{"compound": "ZnCd2Se2S", "space_group": "Cmc21", "system": "(100)-oriented surface", "method": "DFT-r2SCAN", "surface ionization energy [eV]": 6.10}
{"compound": "PrP3O9", "space_group": "C2221", "system": "(010)-oriented surface, outermost layer 2 O, subsurface 2 P, from the bulk band edges", "method": "DFT-r2SCAN", "remark": "4f levels left out", "surface ionization energy [eV]": 10.41}
{"compound": "In2Ba3O5Cl2", "space_group": "I4/mmm", "system": "(001)-oriented surface", "method": "DFT-r2SCAN", "surface ionization energy [eV]": 5.67}
{"compound": "V2Ti2GaSe8", "space_group": "Imm2", "system": "(011)-oriented surface, outermost layer Ti, subsurface 3 Se, from the bulk band edges", "method": "DFT-r2SCAN", "surface ionization energy [eV]": 4.08}
{"compound": "AlCl3", "system": "lead-for-aluminum substitution in a sheet, 1/8 substitution", "method": "DFT-r2SCAN", "ionization energy [eV]": 7.03}
{"compound": "ZrPdGe", "space_group": "P21/m", "system": "(010) surface, 3.9 Å film", "method": "r2SCAN+SOC", "surface ionization energy [eV]": 4.56}
{"compound": "VCr2MnTe4", "space_group": "P-1", "system": "(101)-oriented surface", "method": "DFT-r2SCAN", "surface ionization energy [eV]": 5.02}
{"compound": "natrite (Na2CO3)", "system": "(001)-oriented surface, outermost layer half a plane of Na, subsurface 2 O, from the bulk band edges", "method": "DFT-HSE06", "surface ionization energy [eV]": 4.92}
{"compound": "Y3TaO7", "space_group": "Cmcm", "system": "(011) surface, ending in O over 2 O, from the bulk band edges", "method": "DFT-r2SCAN", "surface ionization energy [eV]": 6.32}
{"compound": "ZnCs4As2", "space_group": "R-3m", "system": "(11-20)-oriented surface, slab thickness = 9.2 Å", "method": "DFT-HSE06", "surface ionization energy [eV]": 2.68}
{"compound": "Cu2CdSiS4", "space_group": "Pmn21", "system": "(010) surface", "method": "DFT-r2SCAN", "surface ionization energy [eV]": 5.29}
{"compound": "Sn2Sr3O7", "space_group": "I4/mmm", "system": "(001)-oriented surface, outermost layer O, subsurface Sr, from the bulk band edges", "method": "DFT-HSE06", "surface ionization energy [eV]": 5.45}
{"compound": "bridgmanite (MgSiO3)", "space_group": "Pnma", "system": "(010)-oriented surface, outermost layer O, subsurface Si, from the bulk band edges", "method": "DFT-r2SCAN", "surface ionization energy [eV]": 7.98}
{"compound": "La6WO12", "space_group": "R-3", "system": "(21-31) surface", "method": "DFT-r2SCAN", "surface ionization energy [eV]": 5.50}
{"compound": "TaRuSrO6", "space_group": "P312", "system": "(11-22)-oriented surface, outermost layer O, subsurface SrRuTaO4, from the bulk band edges", "method": "DFT-HSE06", "surface ionization energy [eV]": 7.43}
{"compound": "AgMg2InSe4", "space_group": "Pmn21", "system": "(110) surface", "method": "DFT-r2SCAN", "surface ionization energy [eV]": 5.98}